Calculated properties

fluorite-type AuIn2, -3% (001) biaxial strain, out-of-plane dimension fixed by DFT (r2SCAN) -> density of states within about 0.2 eV of the Fermi level 0.297 states/eV per atom, mean Fermi velocity 12.63 10⁵ m/s, mean in-plane stress, positive in tension -5.620 GPa